r2SCAN+rVV10 run on Ga2MoSe6 (P1) finished: unit cell volume (Z = 4) = 893.2 Å³
r2SCANh run on Ag8Cd16Ga7AlS32 (Cm) finished: unit-cell volume = 2994 Å³, number of formula units Z = 2, volume per atom = 23.39 Å³
r2SCAN meta-GGA run on ZrZn5 (F-43m) finished: unit-cell volume (Z = 4) = 376.1 Å³
PET-MAD-S 1.6 (machine-learned potential) run on GaNb2P (R-3m) finished: volume of the unit cell (hexagonal axes, Z = 3) = 203.8 Å³, volume per atom = 16.98 Å³
r2SCAN meta-GGA run on WO (Pm-3m) finished: unit cell volume = 69.78 Å³, number of atoms in the cell = 6, volume per atom = 11.63 Å³
r2SCAN+D4 run on Bi2Po2Te (R-3m) finished: unit cell volume (hexagonal axes, 15 atoms) = 547.6 Å³
DFT-LDA run on Cd5Mg3Si4 (P-43m) finished: unit-cell volume (12 atoms) = 243.3 Å³
DFT (PBE) run on BeK4P2 (R-3m) finished: unit cell volume (hexagonal axes, Z = 3) = 686.3 Å³, volume per atom = 32.68 Å³